Computed values

C5FeSe5 in C2/c was studied in r2SCAN+rVV10, where its cell volume equals 1081 Å³ and its number of formula units Z equals 4.
Within r2SCAN, tetragonal Ag2LiPO4 in I-4 is found to have a unit cell volume (Z = 2) of 195.2 Å³.
monoclinic TlGe2Te3 in C2/m was studied in HSEsol, where its unit-cell volume equals 777.1 Å³ and its number of atoms in the cell equals 24.
Within r2SCAN, NbCoNi2Al4 in P4/mmm is found to have a unit cell volume of 104.6 Å³, a number of atoms in the cell of 8 and a volume per atom of 13.08 Å³.
Within r2SCAN+rVV10, tetragonal Ga2GeS in I-42d is found to have a cell volume V (16 atoms) of 348.6 Å³ and a volume per atom of 21.79 Å³.
trigonal lithium zinc fluoride (Li4ZnF6) in P-31m was studied in r2SCAN, where its unit-cell volume (11 atoms) equals 99.66 Å³ and its volume per atom equals 9.060 Å³.
rhombohedral copper antimony disulfide in R3m was studied in r2SCAN, where its unit cell volume (hexagonal axes, Z = 3) equals 262.7 Å³ and its volume per atom equals 21.89 Å³.
triclinic TiTeSe2S2 in P-1 was studied in HSE06+D3(BJ), where its cell volume V (Z = 2) equals 263.6 Å³.